Calculations on cubic BaF2 (space group Fm-3m) with SCAN yield a cell volume (12 atoms) of 235.9 Å³ and a volume per atom of 19.66 Å³.

With PBEsol, we obtain for NiGe (space group P4/nmm) a conventional cell volume of 51.12 Å³ and a number of atoms in the cell of 4.

Calculations on NbSrO2Se (space group P4/mmm) with LDA yield a conventional cell volume (5 atoms) of 83.38 Å³.

Calculations on Cr4ZnCuS8 (space group F-43m) with r2SCAN yield a unit-cell volume of 977.2 Å³ and a number of formula units Z of 4.

Calculations on BaRu2Ge2 (space group Fddd) with r2SCAN yield a conventional cell volume of 863.6 Å³, a number of formula units Z of 8 and a volume per atom of 21.59 Å³.

With PBE+D3(BJ), we obtain for AlGaSb2 (space group R3m) a volume of the unit cell (hexagonal axes) of 349.8 Å³, a number of formula units Z of 3 and a volume per atom of 29.15 Å³.

With PBEsol, we obtain for Na2PtS2 (space group Immm) a volume of the conventional unit cell (10 atoms) of 197.4 Å³ and a volume per atom of 19.74 Å³.

Calculations on ScBN2 (space group P3m1) with PET-OMAD-S (machine-learned potential) yield a unit-cell volume of 39.94 Å³, a number of formula units Z of 1 and a volume per atom of 9.985 Å³.

With r2SCAN, we obtain for orthorhombic Cu3LaBa2O7 a unit-cell volume (13 atoms) of 179.1 Å³.

With r2SCAN, we obtain for wurtzite ZnO (space group P63mc) a unit-cell volume (4 atoms) of 47.51 Å³.

With r²SCAN+U+rVV10, we obtain for monoclinic CoC2O4·2H2O a cell volume V (52 atoms) of 465.4 Å³ and a volume per atom of 8.950 Å³.

Calculations on ScBi2LaO6 (space group R3) with PBE yield a volume of the unit cell (hexagonal axes, Z = 3) of 479.0 Å³.

Calculations on Se8S (space group C2) with r2SCAN yield a volume of the unit cell of 523.1 Å³ and a number of formula units Z of 2.

Calculations on Nb2TaVN4 (space group P3m1) with r2SCAN yield a cell volume V (8 atoms) of 82.58 Å³ and a volume per atom of 10.32 Å³.

With vdW-DF3-opt1, we obtain for CdZnPbBeS4 (space group I-4) a unit cell volume (Z = 2) of 343.9 Å³.

Calculations on Pb (space group Fm-3m) with PBEsol yield a cell volume of 120.1 Å³, a number of atoms in the cell of 4 and a volume per atom of 30.01 Å³.